Within r²SCAN, InAl2N3 (P3m1) (at 4.5 GPa) is found to have a lowest optical phonon frequency at Γ (imaginary shown as negative) of 109.3 1/cm, a lattice thermal conductivity at 300 K, averaged over x, y and z of 93.95 W/(m K), a κ_lat ⊥ c at 300 K of 116.7 W/(m K), a κ_ph ∥ c at 300 K of 48.57 W/(m K) and a lattice thermal conductivity (κ_xx + κ_yy + κ_zz)/3 at 300 K with one isotope per element of 94.58 W/(m K). Within r²SCAN, NaBC (P63/mmc) (+3% biaxial strain in the (0001) plane, other dimensions held) is found to have an ε_s of 11. Within r²SCAN, tetragonal BaRhAgGe (P4/nmm) (remark: metallic, and in good metals electrons carry most of the heat) is found to have a bulk/shear modulus ratio of 2.70, a speed of sound (longitudinal) of 3.38 km s⁻¹, a S-wave velocity V_S of 1.69 km s⁻¹, a v_m of 1.89 km s⁻¹, a T_Debye of 193 K and an amorphous limit of the lattice thermal conductivity of 0.44 W/(m K). Ta3WMo4 (P4/mmm) was studied in r²SCAN, where its ρλ figure of merit along the worst transport axis equals 10.8 ×10⁻¹⁶ Ω m². Within HSE06 + SOC, mobile electrons in LSO (lutetium monosilicate) is found to have a thermopower at 600 K for a doping level of 1e+18 cm⁻³ of -483 μV K⁻¹, a thermopower at 600 K for a doping level of 1e+19 cm⁻³ of -288 μV K⁻¹ and a thermopower at 600 K for a doping level of 1e+20 cm⁻³ of -117 μV K⁻¹. triclinic C₈H₁₄Cl₂N₁₀ (P1̄) was studied in r2SCAN+rVV10, where its carbon 2p occupation number per atom equals 2.4, its C 2p-band center vs. VBM (occupied states) equals -5.77 eV, its hydrogen 1s occupation number per atom equals 0.5, its H 1s-band center vs. VBM (occupied states) equals -7.36 eV, its nitrogen 2p occupation number per atom equals 3.6 and its N 2p-band center vs. VBM (occupied states) equals -5.99 eV. The (110) surface of Ho2Pd2In (P4/mbm) (ending in Ho over 2 In) was studied in r²SCAN, where its WF equals 3.5 eV. Within r2SCAN+rVV10, monoclinic antimony telluride iodide (C2/m) (at 300 K) is found to have a frequency ω at which the normalized cumulative κ_L reaches 50% of 32 1/cm and a frequency ω at which the normalized cumulative κ_L reaches 90% of 122 1/cm. Nb5Mo4Au (P4/mmm) was studied in r²SCAN, where its density of states at the Fermi energy equals 0.87 per eV per atom. Y6GaTe3S2 (C2/m) was studied in r2SCAN+rVV10, where its elastic constant C46 equals 22.8 GPa. Within r2SCAN+rVV10, arsenolite (arsenious oxide) is found to have a density of 4.03 g/cc, an energy relative to competing phases of 8 meV/atom and a cohesive energy of 4.23 eV atom⁻¹. In experiments on it, the density is 3.86 g/cm³ (cubic) and the cohesive energy is 4.1007 eV per atom (arsenolite, 0 K). Within r²SCAN, tetragonal Zr₄ZnAl (I422) is found to have a first-neighbor distance r(Zn–Al) of 2.49 Å and a first-neighbor distance r(Zr–Zn) of 2.94 Å.